DFT results

When tetragonal Tl2Pd in I4/mcm is calculated with r²SCAN, the states at the Fermi level is 0.40 per eV per atom.

We ran r²SCAN on Sr2PdAu3Sn4 in P-4m2 and found that its states at the Fermi level is 0.43 per eV per atom.

We ran r²SCAN on cubic In2Pt6H in Fm-3m and found that its states at the Fermi level is 0.52 per eV per atom.

We ran r²SCAN on tetragonal SnZn2Ir4Hf in P4/mmm and found that its states at the Fermi level is 0.25 per eV per atom.

When tetragonal CoSc2 in I4/mmm is calculated with r²SCAN, the states at the Fermi level is 0.40 per eV per atom.

We ran r²SCAN on orthorhombic Y3CaS4 in Pmmm and found that its states at the Fermi level is 0.35 per eV per atom.

We ran r²SCAN on La3Co2Sn7 in Cmmm and found that its states at the Fermi level is 0.60 per eV per atom.

We ran r2SCAN+rVV10 on trigonal MnSbTe in P3m1 and found that its states at the Fermi level is 0.42 per eV per atom.

We ran r²SCAN on CoPd2Cu in R-3m and found that its states at the Fermi level is 0.85 per eV per atom.

When monoclinic La3NTeSe in P21/m is calculated with r2SCAN+rVV10, the states at the Fermi level is 0.33 per eV per atom.

We ran r²SCAN on orthorhombic CoHf3C in Cmcm and found that its states at the Fermi level is 0.53 per eV per atom.

When Mg3Zn9Ga2 in Immm is calculated with r²SCAN, the states at the Fermi level is 0.25 per eV per atom.

We ran r²SCAN on hexagonal AuHf4C2Sb in P-6m2 and found that its states at the Fermi level is 0.56 per eV per atom.

When CaPd2InGa in P4/nmm is calculated with r²SCAN, the states at the Fermi level is 0.46 per eV per atom.

We ran r²SCAN on tetragonal Ga4ZnIr3Y2 in P-4m2 and found that its states at the Fermi level is 0.48 per eV per atom.

We ran r²SCAN on La3Ag2Al in P4/mmm and found that its states at the Fermi level is 0.86 per eV per atom.

When hexagonal SnTa4B3 in P63/mmc is calculated with r²SCAN, the states at the Fermi level is 0.22 per eV per atom.

When orthorhombic Hf4LaN6 in Cmcm is calculated with r²SCAN, the states at the Fermi level is 0.10 per eV per atom.

We ran r²SCAN on orthorhombic GaZn2CuSr in Imm2 and found that its states at the Fermi level is 0.48 per eV per atom.

When tetragonal Pt4Pd5 in I4/mmm is calculated with r²SCAN, the states at the Fermi level is 1.41 per eV per atom.

When orthorhombic Sn4Mg2Ba in Immm is calculated with r²SCAN, the states at the Fermi level is 0.26 per eV per atom.

When tetragonal Bi2Hg in I4/mmm is calculated with r2SCAN+rVV10, the states at the Fermi level is 0.43 per eV per atom.

We ran r2SCAN+rVV10 on Ag2MgInTe4 in I-4 and found that its states at the Fermi level is 0.59 per eV per atom.

When orthorhombic Bi2RuLa5 in Pnma is calculated with r2SCAN+rVV10, the states at the Fermi level is 0.88 per eV per atom.